DFT results

According to r2SCAN, PrSmPt (Pnma, orthorhombic) has a unit-cell volume of 325.7 Å³, a number of atoms in the cell of 12 and a volume per atom of 27.14 Å³.
According to r²SCAN-L, SrTiNiAs2 (I-4m2) has a volume of the unit cell of 204.0 Å³ and a number of atoms in the cell of 10.